Compound  Symmetry  Theory  Result
ZrI2Br  C2/m  r2SCAN+D4  ρ 4.88 g/cm³; signed distance to the hull of all other phases (positive above) 50 meV/atom
ThSiTe  I4/mmm  r2SCAN  enthalpy of formation -1.0 eV atom⁻¹
Ta6RhSn  Pm-3  r2SCAN  DOS at the Fermi level (SOC included) 0.96 per eV per atom
B-Ta2O5  -  r2SCAN  occupation n_5d per Ta atom 2.3; occupied Ta 5d band centre relative to the VBM -3.71 eV; occupation n_2p per O atom 4.9; occupied O 2p band centre relative to the VBM -2.45 eV